Ba₂BiIrO₆ (R-3, No. 148) by r2SCAN -> magnetic moment 0.00 μB per formula unit
MgMn₄O₈ (R-3m, No. 166) by PBE (remark: other calculations of this phase find no net moment) -> total spin moment per formula unit 10.00 μB
Fe₄Pd₃Ni (I4/mmm, No. 139) by BEEF-vdW -> net magnetic moment 12.99 μB/formula unit
Y₃Pt₅Al₆ (P-3m1, No. 164) by r2SCAN -> total spin moment 0.00 μB per formula unit
AlMo₃O₆ (P321, No. 150) by r2SCAN -> net magnetisation per formula unit 0.01 μB
LiZn₂BO₄ (Pc, No. 7) by PBEsol -> total magnetic moment 0.00 μB per formula unit
LiSr₂Si₃ (Fmmm, No. 69) by PBE -> net magnetisation per formula unit 0.00 μB
Ba₂TiRuO₆ (I4/mmm, No. 139) by GAM (remark: another spin order may be lower) -> net magnetic moment 2.00 μB/formula unit
VAu3 (I4/mmm) by LDA (remark: not the ground state) -> net magnetic moment 2.11 μB per formula unit
SrCuBSe3 (P63/m) by HSE06 -> magnetic moment 0.00 μB per formula unit
CuFe₅Se₈ (F-43m, No. 216) by PBEsol (remark: doubtful; another spin order may be lower) -> magnetic moment 2.83 μB/formula unit
NaMn₃O₆ (C2/m, No. 12) by SCAN+rVV10 -> total spin moment 8.0 μB per formula unit
Zn3WS4 (P-43m) by r2SCAN -> total magnetic moment 0.00 μB per formula unit
Na6O(SO3)(SO4) (P3m1) by r2SCAN -> total spin moment 0.00 μB/formula unit
LiGaB₂O₅ (Pna2₁, No. 33) by r2SCAN -> total spin moment 0.00 μB/formula unit
MnFeB8 (P2/m) by HISS (remark: another spin order may be lower) -> net moment 0.70 μB/formula unit
U9B2N9 (P3m1) by r2SCAN (remark: the magnetic order is undecided) -> magnetic moment per formula unit 14.71 μB
Ba₂EuCu₄O₈ (Cmmm, No. 65) by r2SCAN -> magnetic moment 0.00 μB per formula unit
MnTe (I-4m2) by HSE06 -> net magnetisation per formula unit 0.00 μB
GdNiGa₂Al₂ (Cmcm, No. 63) by PBE+U -> total magnetic moment 0.00 μB per formula unit
BeSnAs₂ (Pna2₁, No. 33) by r²SCAN+rVV10 -> magnetic moment 0.00 μB per formula unit
scheelite-type ScVO₄ by r2SCAN -> net magnetisation per formula unit 0.00 μB
AsTeSe₄ (C2/m, No. 12) by r²SCAN+D4 -> magnetic moment 0.00 μB/formula unit
LaGaSn (P3m1, No. 156) by r²SCAN+rVV10 -> total spin moment per formula unit 0.00 μB